Simulation summary

| Formula | Symmetry | Theory | Result |
|---|---|---|---|
| CaZn2GaAl | C2 | BEEF-vdW | cell volume 198.1 Å³; number of formula units Z 2 |
| Ge4 S1 Se4 Sn1 | R3m, #160 | DFT (r2SCAN) | cell volume (hexagonal axes) 725.6 Å³; number of formula units Z 3 |
| δ′-LiAl₃ | - | revPBE+D3 | unit cell volume 60.68 Å³; number of atoms in the cell 4; volume per atom 15.17 Å³ |
| Be2 F7 K2 Li1 | P-42₁m, #113 | DFT (r2SCAN) | volume of the conventional unit cell (Z = 2) 328.1 Å³ |
| Al3 Th1 | P6₃/mmc, #194 | DFT (r2SCAN) | unit cell volume (8 atoms) 169.8 Å³ |
| Ca1 P2 Zn2 | P-3m1, #164 | DFT (r2SCAN) | unit cell volume 95.00 Å³; number of formula units Z 1; volume per atom 19.00 Å³ |
| 1T-PtS₂ | - | r2SCAN+D3(BJ) | unit cell volume 55.58 Å³; number of atoms in the cell 3; volume per atom 18.53 Å³ |
| Al3B5N8 | P3m1 | r2SCAN+D3(BJ) | volume of the conventional unit cell (16 atoms) 161.8 Å³ |
| C1 Y1 | P6₃/mmc, #194 | HISS+SOC | unit cell volume 66.44 Å³; number of atoms in the cell 4 |
| T2-MgAl₂C₂ | - | hybrid DFT (HSE06) | conventional cell volume (5 atoms) 56.70 Å³ |
| Li2FeBr4 | Cmmm | r2SCAN+U | unit cell volume (14 atoms) 328.3 Å³ |
| Cs3 Na1 Te4 | Immm, #71 | DFT (r2SCAN) | cell volume V (16 atoms) 798.4 Å³ |
| C1 N1 Ti1 Zr1 | R3m, #160 | DFT (PBEsol) | volume of the conventional unit cell (hexagonal axes) 131.6 Å³; number of formula units Z 3 |
| Ge1 S2 Te2 Ti1 | P-3m1, #164 | r2SCAN+rVV10 | volume of the conventional unit cell 139.3 Å³; number of atoms in the cell 6; volume per atom 23.22 Å³ |
| Cd1 Ga2 Se2 | R-3m, #166 | DFT (r2SCAN) | cell volume (hexagonal axes) 412.7 Å³; number of formula units Z 3 |
| Cd1 Cu2 Te4 Ti1 | I-42m, #121 | PET-MAD-S 1.6 (machine-learned potential) | unit cell volume (16 atoms) 463.2 Å³ |
| Au2 Cu9 Ga1 | P-3m1, #164 | MACE-MPA-0 (machine-learned potential) | unit cell volume (Z = 1) 159.7 Å³ |
| K4 Li3 Na1 S2 Se2 | Fmm2, #42 | DFT (r2SCAN) | volume of the unit cell 1157 Å³; number of formula units Z 4 |
| Al2 P1 Sb1 | Ima2, #46 | DFT (PBEsol) | cell volume 787.1 Å³; number of atoms in the cell 32 |
| ZrPt7Si5Ge3 | Pm | DFT (PBEsol) | unit-cell volume (16 atoms) 252.6 Å³ |
| Ni3 Pd1 Pt1 Zr1 | R3m, #160 | DFT (r2SCAN) | unit-cell volume (hexagonal axes, 18 atoms) 244.2 Å³; volume per atom 13.57 Å³ |
| Ag1 Ga2 In1 La1 | C2, #5 | OFR2 | unit cell volume (10 atoms) 216.5 Å³ |
| Hg1 Na1 P1 | P6₃mc, #186 | DFT (r2SCAN) | volume of the unit cell (6 atoms) 138.5 Å³ |
| Be1 Cd1 Sb4 Sn2 | I-42m, #121 | r2SCAN+rVV10 | cell volume (16 atoms) 493.4 Å³ |
| LaPd6Bi | P4/mmm | DFT (r2SCAN) | unit cell volume 143.2 Å³; number of formula units Z 1; volume per atom 17.90 Å³ |
| Ca3 Ga3 Ni1 | C2/m, #12 | DFT (r2SCAN) | conventional cell volume 642.9 Å³; number of formula units Z 4 |
| Ga1 Ge1 Pt6 | I-42m, #121 | DFT (PBEsol) | cell volume V 238.1 Å³; number of formula units Z 2 |
| O8 Sn3 Zr1 | P2/c, #13 | DFT (r2SCAN) | cell volume V 289.0 Å³; number of atoms in the cell 24 |
| Ga3AlNAs3 | P3m1 | DFT (r2SCAN) | unit cell volume (Z = 1) 159.0 Å³ |
| Al6 Ga1 Zn1 | Fm-3m, #225 | DFT (r2SCAN) | cell volume V 506.9 Å³; number of formula units Z 4; volume per atom 15.84 Å³ |
| Cu2 Mn1 O8 P2 | P-1, #2 | r2SCAN+U | volume of the conventional unit cell 154.7 Å³; number of formula units Z 1 |
| Ag1 Cu3 O2 | R-3m, #166 | DFT (LDA) | unit cell volume (hexagonal axes, Z = 3) 236.2 Å³ |